Computed values

ThLi2Cs2Te4 (C2/m, #12) | r2SCAN+rVV10 | first-neighbor distance r(Li–Te) 2.77 angstrom | first-neighbor distance r(Th–Te) 3.12 angstrom | first-neighbor distance r(Cs–Te) 3.84 angstrom
VS3 (P21/m) | Boltzmann equation in r2SCAN+rVV10 | off-diagonal share of the lattice thermal conductivity at 300 K from r2SCAN Boltzmann transport 1.80 % | ⟨Γ/ω⟩ (phonon BTE, r2SCAN, 300 K) 2.03 %
amorphous LaHfO (atomic ratio La:Hf:O = 18.2:18.2:63.6), O-site C | hybrid DFT (HSE06) (remark: this method missed its lab check; a learned potential made the glass) | SD of vertical charge transition level from E_VBM across defect sites (q: -2 → -1) 0.37 eV
AlZnAu2Ca (I-4m2, #119) | DFT (r2SCAN) | G-modulus 13.5 GPa | Young's modulus 38.4 GPa | Poisson's ratio σ 0.42 | mass density 8.70 g/cm³ | bulk modulus (K) 78.0 GPa | A^U 7.3
filled skutterudite Fe4PrAs12, neutral As vacancy, supercell size: 34 atoms, reference: pure elements | vdW-DF2 (remark: doubtful: it includes the strain energy of another functional's geometry) | defect formation enthalpy ΔH_f 1.43 eV
AlB2-type HfB2 (P6/mmm), +1.5% uniaxial strain along [11-20] | PET-OMAD-S (machine-learned potential) (remark: without LO-TO splitting) | highest phonon wavenumber at q = 0 (without LO–TO splitting) 757 1/cm
Cd2RaSb2 (P-3m1, #164) | hybrid DFT (HSE06) | lowest Γ-point phonon frequency excluding acoustic modes (imaginary reported as negative) 40.97 1/cm
Ag4Sr3Si4 (Immm, #71) | DFT (r2SCAN) | unscreened free-electron (Drude) plasma energy 4.07 eV | lowest unscreened intraband plasma energy over electric-field directions 3.81 eV | lowest plasmon energy ħω_pl 12.56 eV | localised surface plasmon Q factor (−ε_1/ε_2) for 633 nm light 0.08 | solar absorptivity of the opaque material 47 % | visible light transmission (VLT) through a 10 nm film 48 %
AlV2 (Cmcm, #63), at a pressure of 9 GPa | PET-OMat-S (machine-learned potential) | lowest Γ-point phonon frequency excluding acoustic modes (imaginary reported as negative) 154.7 1/cm
CoSmC2 (Amm2, #38) | DFT (r2SCAN) | C44 140 GPa | C55 86.6 GPa | C66 85.3 GPa
AgCaSbTe3 (P2_1/m, #11), Sb-on-Ca antisite, at the allowed chemical potentials that minimize its formation energy | r2SCAN+rVV10 with HSE06 band edges | E_form (E_F at midgap) 0.33 eV
BaNdCuO5B (P4bm, #100) | DFT (r2SCAN) | E_form -2.71 eV/atom